r²SCAN gives Ca2VN3 (#15) (300 K) an a-axis lattice thermal conductivity of 3.5 W m-1 K-1, a κ_L,b of 3.2 W m-1 K-1 and a κ_ph ∥ c of 3.3 W m-1 K-1.